First-principles data

* TaRh$_{2}$B$_{4}$ (Immm): DFT (r2SCAN) (remark: without LO-TO splitting) highest optical phonon frequency at Γ 747 cm⁻¹
* Pd$_{2}$In$_{3}$ (P$\bar{3}$m1), (10$\bar{1}$0) face, top layer half a layer of In, then PdIn: DFT (r2SCAN) work function φ 4.3 eV
* K$_{3}$O$_{4}$Cl (I4/mmm): DFT-PBEsol min. optical phonon freq. at Γ (imag. as negative) 41.74 cm⁻¹
* TaRhP (Pnma), (210) surface, ending in P over Ta: DFT (r2SCAN) γ$_{surf}$ 1.6 J/m^2
* Na$_{2}$PtBr$_{4}$ (I4/mmm): r²SCAN + spin-orbit coupling spin splitting of the valence band 0.00 meV, spin-splitting parameter α of the valence band 0.00 eV Å, spin-orbit-induced spin splitting in the conduction band 0.00 meV, conduction-band spin-splitting constant α 0.00 eV Å
* Cd3PbTe4 (Pmm2): hybrid DFT (HSE06) min. optical phonon freq. at Γ (imag. as negative) 19.59 cm⁻¹
* RaMoF$_{6}$ (R$\bar{3}$m), oxygen on the fluorine site (O$_{\mathrm{F}}$), 1-in-18 replacement: DFT (r2SCAN) (remark: doubtful: the cells may differ in a second way, such as a distortion that only some of them made, so their differences needn't come from the stated change) lattice parameter a 7.628 Å, cell parameter along the c axis 7.511 Å, ⟨d$_{NN}$⟩ at the dopant site 1.691 Å, relative change in mean atomic volume 0.200 %
* Ba$_{4}$SnF$_{10}$ (I4/m): BLYP (remark: doubtful: it includes the strain energy of another functional's geometry) heat of formation -3.8 eV per atom
* KNpS$_{2}$ (R$\bar{3}$m): hybrid DFT (HSE06) calculated lowest direct bandgap 1.38 eV
* orthorhombic CaAg(111) on top of orthorhombic Te$_{2}$SO$_{7}$(110): r²SCAN+rVV10 shortest distance across the interface 2.16 Å, interface dipole potential -2.45 eV
* Sr$_{6}$YRh(BO$_{3}$)$_{6}$ (R$\bar{3}$), holes in the valence band: r²SCAN + spin-orbit coupling (remark: The holes are so heavy that they may hop rather than move in bands, which the calculation assumes) peak τ-scaled power factor σS²/τ at 300 K 1.8 ×10¹⁰ W/(m K² s), peak τ-scaled power factor σS²/τ at 600 K 1.3 ×10¹⁰ W/(m K² s), peak τ-scaled power factor σS²/τ at 900 K 1.1 ×10¹⁰ W/(m K² s)
* titanium monoselenide/3C-SiC(110) interface: r²SCAN with HSE06 band edges (remark: this method failed its lab check) Schottky barrier to the conduction band 0.48 eV, Schottky barrier to the valence band 1.74 eV